Calculated properties

* Er2SiAt2 [P-3m1]: r2SCAN+rVV10 (remark: 4f levels left out) energy above the convex hull 0.0 meV atom⁻¹, ρ 7.93 g cm⁻³, SOC-corrected formation energy -1.073 eV/atom
* Ba4NpN5 [I4, no. 79]: r²SCAN energy above the convex hull 0.0 meV atom⁻¹, E_coh 4.59 eV/atom, ρ 6.96 g cm⁻³, SOC-corrected formation energy -0.971 eV/atom
* CaSO4 [I41/amd, no. 141]: r²SCAN energy above the convex hull 16 meV atom⁻¹, E_coh 5.11 eV/atom, ρ 3.05 g cm⁻³; vs experiment: CaSO4 (Cmcm): cohesive energy 2887.8 kJ/mol (298 K, enthalpy of atomisation at 298.15 K), density 2.96 g/cm³ (anhydrous)
* C16H15FN4O [P-1, no. 2]: r2SCAN+rVV10 energy above the convex hull 205 meV atom⁻¹, E_coh 5.06 eV/atom, ρ 1.52 g cm⁻³
* LaNbRh2Bi2 [Pmn21, no. 31]: r²SCAN energy above the convex hull 67 meV atom⁻¹, E_coh 4.94 eV/atom, ρ 9.98 g cm⁻³, SOC-corrected formation energy -0.598 eV/atom
* YB12H12 [C2/c, no. 15]: r²SCAN energy above the convex hull 0.0 meV atom⁻¹, E_coh 4.55 eV/atom, ρ 1.49 g cm⁻³
* Ba3Al2ThO8 [P-3m1]: r²SCAN energy above the convex hull 66 meV atom⁻¹, E_coh 6.31 eV/atom, ρ 5.88 g cm⁻³, SOC-corrected formation energy -3.312 eV/atom
* PbTh(AsO4)2 [C2/m, no. 12]: r²SCAN energy above the convex hull 35 meV atom⁻¹, E_coh 5.17 eV/atom, ρ 6.04 g cm⁻³, SOC-corrected formation energy -2.034 eV/atom
* CaIn2S4 [Imma]: r²SCAN energy above the convex hull 45 meV atom⁻¹, E_coh 3.88 eV/atom, ρ 3.90 g cm⁻³; vs experiment: CaIn2S4 (spinel, Fd-3m): density 4.1 g/cm³
* Y3TaO7 [Cmcm, no. 63]: r²SCAN energy above the convex hull 0.0 meV atom⁻¹, E_coh 7.37 eV/atom, ρ 6.41 g cm⁻³, SOC-corrected formation energy -3.712 eV/atom
* Ba3CaS4 [P4/mmm, no. 123]: r2SCAN+rVV10 energy above the convex hull 70 meV atom⁻¹, E_coh 5.04 eV/atom, ρ 3.95 g cm⁻³
* Ga5As2PS3 [Pmm2]: r²SCAN energy above the convex hull 17 meV atom⁻¹, E_coh 3.54 eV/atom, ρ 4.23 g cm⁻³
* spinel CaY2S4: r2SCAN+rVV10 energy above the convex hull 63 meV atom⁻¹, E_coh 5.70 eV/atom, ρ 3.07 g cm⁻³; vs experiment: CaY2S4 (Yb3S4 type, Pnma): density 3.48 g/cm³ (low-temperature modification, X-ray)
* (C8H6O4)(C4H4N2) [P-1, no. 2]: r2SCAN+rVV10 energy above the convex hull 216 meV atom⁻¹, E_coh 5.19 eV/atom, ρ 1.61 g cm⁻³
* AuInSe2 [P-1, no. 2]: r2SCAN+rVV10 energy above the convex hull 62 meV atom⁻¹, E_coh 3.35 eV/atom, ρ 7.29 g cm⁻³, SOC-corrected formation energy -0.371 eV/atom
* MgAl(HPO4)(PO4)·2H2O [P21]: r²SCAN energy above the convex hull 8 meV atom⁻¹, E_coh 4.87 eV/atom, ρ 2.46 g cm⁻³